First-principles data

[r2SCAN] Sm2O2Se (space group P-3m1, No. 164): average vibrational frequency of the samarium atoms = 139 1/cm, average vibrational frequency of the oxygen atoms = 391 1/cm, average vibrational frequency of the selenium atoms = 148 1/cm